Calculated properties

Compound	Space group	Method	Remark	Result
RhSbSe	P213	DFT-HSE06	-	highest zone-centre vibrational wavenumber from HSE06, excluding the LO shift 258 cm^-1; HSE06 Raman efficiency of the most intense line between 150 and 450 cm⁻¹ 4400.9 10⁻⁹ per cm and steradian; total Raman dS/dΩ (HSE06, non-LO modes, 150–450 cm⁻¹) 9478.4 10⁻⁹ per cm and steradian; area of the most intense Raman band in the 150–450 cm⁻¹ range as a percentage of the full-spectrum area (HSE06) 36 %; Raman shift of the strongest line from 150 to 450 cm⁻¹ calculated with HSE06 222 cm^-1
orthorhombic copper molybdenum oxide (Cu2MoO4)	Fddd	DFT-HSE06	relaxed again into space group I4_1/amd	highest zone-centre vibrational wavenumber from HSE06, excluding the LO shift 980 cm^-1; maximum IR mode intensity calculated with HSE06 1153 km/mol per formula unit; volume-normalized sum of all IR mode intensities calculated with HSE06 27.23 km/mol per Å³; relative contribution of the most intense peak to the total infrared intensity at the HSE06 level 35 %; position of the strongest IR peak (HSE06) 914 cm^-1